r²SCAN run on GaCrRu₂ (P4/mmm, tetragonal) finished: unit cell volume (4 atoms) = 52.92 Å³
r²SCAN run on AsSeI (Pmn21) finished: unit cell volume = 195.0 Å³, number of atoms in the cell = 6, volume per atom = 32.50 Å³
r²SCAN run on HfTiO4 (P-1) finished: unit-cell volume (12 atoms) = 130.2 Å³
vdW-DF3-opt2 run on SnCsI₃ (Pnma, orthorhombic) (remark: it relaxed far from the starting structure) finished: cell volume (20 atoms) = 902.6 Å³, volume per atom = 45.13 Å³
r²SCAN run on HoNi4In (F-43m) finished: unit-cell volume (Z = 4) = 337.0 Å³, volume per atom = 14.04 Å³
r²SCAN run on HfNi₂Ge₂ (I4/mmm, tetragonal) finished: volume of the conventional unit cell = 144.4 Å³, number of formula units Z = 2
PBEsol run on SiO₂ (Ima2, orthorhombic) finished: volume of the unit cell (24 atoms) = 437.7 Å³
r²SCAN run on Sr₂PtO₂H₂S₂ (P2₁/c, monoclinic) finished: volume of the unit cell = 309.6 Å³, number of formula units Z = 2, volume per atom = 17.20 Å³